Crystal  Space group  Case  Theory  Remark  Result
tetragonal Rb$_{2}$RhBr$_{2}$Cl$_{4}$  I4/mmm, no. 139  -  r2SCAN+rVV10  -  imaginary part of the interband dielectric function at 0.5 eV 0.88; imaginary part of the interband dielectric function at 0.75 eV 0.93; imaginary part of the interband dielectric function at 1 eV 0.58; imaginary part of the interband dielectric function at 1.25 eV 0.35; imaginary part of the interband dielectric function at 1.5 eV 0.36; imaginary part of the interband dielectric function at 2 eV 0.13
monoclinic Sc$_{4}$Te$_{5}$S  C2/m, no. 12  -  r2SCAN+rVV10  -  shear elastic modulus 26.1 GPa; Young's modulus (Y) 65.0 GPa; Poisson's ratio ν 0.25; crystal density 5.11 g/cm^3; bulk modulus under hydrostatic loading 42.5 GPa; elastic anisotropy (universal index) 0.18
Ba2Cu3AgSb4  P-4m2  -  r2SCAN+rVV10  -  theoretical VBM–CBM gap 0.00 eV
Ag2TeSeS2 (010)  No. 9  outermost layer S, subsurface Ag, from the bulk band edges  r2SCAN+rVV10  -  surface ionization energy 5.86 eV
tetragonal CdHg$_{2}$Zn$_{2}$Se$_{5}$  I$\bar{4}$m2, no. 119  (001) in-plane biaxial strain of +1%  Stillinger-Weber (force field)  -  frequency of the lowest Γ-point optical mode (negative values denote imaginary frequencies) 40.38 cm^-1
Pt2FeGa  I4/mmm  -  r2SCAN  -  μ$_{0M}$ 0.71 T; spin polarization of the density of states at the Fermi level -35 %
rhombohedral TlIn$_{2}$PuI$_{6}$  R3, no. 146  -  r2SCAN+U  -  energy above the convex hull 28 meV/atom; crystal density 5.01 g/cm^3
zinc-blende GaAs  F-43m  Ga on As's site next to S on As's site  HSE06  another spin is within 0.1 eV  total magnetization for charge state q = +1 2 μB
SrNiO3  Pm-3m  -  r2SCAN  -  width of the spectral range with hyperbolic behavior 0.00 eV; chroma in the L*a*b* color space 26; perceptual lightness L* 78; color coordinate a* -2; b* 26; minimum plasma energy over polarizations 4.02 eV
vacancy-ordered double perovskite cesium tellurium bromide  -  -  PBEsol  -  average electron effective mass 0.39 m_e
Mg2CdZnO4  R3m  -  r2SCAN  -  ΔE$_{f}$ -2.18 eV atom⁻¹
Sr2In2Sn  C2/m  -  r2SCAN  -  average Bader volume of Sr 22.8 Å^3; average Bader volume of In 40.5 Å^3; average Bader volume of Sn 41.4 Å^3
rhombohedral ScHCl  R$\bar{3}$m, no. 166  positive charge carriers (holes)  HSE06+SOC  -  max. power factor/τ (T = 300 K) 0.57 ×10¹⁰ W/(m K² s); max. power factor/τ (T = 600 K) 1.5 ×10¹⁰ W/(m K² s); max. power factor/τ (T = 900 K) 2.0 ×10¹⁰ W/(m K² s)
orthorhombic NaSr$_{2}$Pb$_{2}$B$_{3}$N$_{6}$  Fmmm, no. 69  -  LMBJ  -  theoretical smallest valence-to-conduction band gap at the same k-point 1.805 eV
rhombohedral yttrium monobromide (YBr)  R$\bar{3}$m, no. 166  -  r2SCAN+rVV10  -  n-type DOS effective mass 6.8 m_e; effective density of states for electrons at T = 300 K 4.5e+20 per cm³; separation between the lowest conduction band and the next one of the same spin 0.58 eV; hole eff. mass 1.9 m_e; valence-band density-of-states effective mass 2.3 m_e; effective density of states for holes at T = 300 K 9e+19 per cm³
Ba3La3MgTe8  R-3m  -  r2SCAN+rVV10  -  bulk elastic modulus 39 GPa
triclinic C$_{14}$H$_{14}$Cl$_{2}$N$_{2}$OCd  P$\bar{1}$, no. 2  -  M06-2X  -  theoretical VBM–CBM gap 5.29 eV
monoclinic TaNi$_{2}$Te$_{2}$S  P2$_{1}$/m, no. 11  -  r2SCAN+rVV10  -  volume-normalized absorption cross section of a small nanosphere in water (400–700 nm) 11 μm²/μm³; volume-normalized absorption cross section of a small nanosphere in water (700–1350 nm) 4.5 μm²/μm³
SrSn2Te3  Immm  -  r2SCAN+rVV10 shifted to the HSE06 gap  -  theoretical offset of the absorption onset above the band gap 0.10 eV; direct absorption edge (α = 10 μm⁻¹) 1.32 eV; absorption coefficient at 589 nm from direct transitions 61 per μm; η$_{max}$ of an ideal 0.5 μm thick solar cell (direct transitions only) 27.9 %
mitrofanovite Pt$_{3}$Te$_{4}$  -  -  r2SCAN+D4  -  bulk elastic modulus 62 GPa
scheelite-type praseodymium arsenate  -  temperature: 600 K  r2SCAN  -  frequency ω at which the normalized cumulative κ$_{L}$ of 100 nm grains reaches 50% 84 cm^-1; frequency ω at which the normalized cumulative κ$_{L}$ of 100 nm grains reaches 90% 233 cm^-1
tetragonal Hf$_{2}$Co$_{2}$Ir  P4/mbm, no. 127  193Ir Mössbauer spectroscopy  r2SCAN  -  Ir IS vs. Ir metal 0.51 mm/s
tetragonal CuAl$_{3}$P$_{2}$S$_{2}$  P$\bar{4}$m2, no. 115  -  SCAN+rVV10  -  average volume per atom 19.2 Å³/atom
orthorhombic La$_{3}$PdSi$_{2}$  Pnma, no. 62  -  r2SCAN  -  C11 94.4 GPa; C12 41.4 GPa; C13 43.4 GPa; C22 116 GPa; C23 39.3 GPa; C33 64.8 GPa